Simulation summary

DFT (r2SCAN) run on Co5Zn (P-62m, no. 189) finished: net moment per formula unit = 8.67 μB
r²SCAN+SOC run on Ti3Si (Fm-3m, no. 225) (remark: another spin order may be lower) finished: net magnetic moment per formula unit = 1.79 μB